{"formula": "ordered InTe0.5Se0.5", "case": "(110)-oriented slab, about 9 Å thick ({100} on the underlying cubic axes), with Sc for the outermost In", "xc": "PBE", "nearest-neighbor distance averaged over all atoms [Å]": 2.952, "out-of-plane distance between the outermost atoms [Å]": 6.724, "substituent–host NN distance in the slab [Å]": 2.869}
{"formula": "tetragonal AcSbTe", "sg": "No. 139", "xc": "r²SCAN", "flat-surface solar absorptance [%]": 54, "plasmonic quality factor −ε1/ε2 at 633 nm": 0.00, "reflectivity at 633 nm [%]": 39, "daylight transmittance at a film thickness of 10 nm [%]": 73}
{"formula": "hexagonal sodium niobium selenide (NaNbSe2)", "sg": "No. 194", "xc": "PBE", "density ρ [g/cm3]": 5.48, "cohesive energy [eV atom⁻¹]": 4.35}
{"formula": "cubic strontium difluoride", "sg": "No. 225", "xc": "HSE06@PBE", "calculated VBM–CBM gap [eV]": 9.10}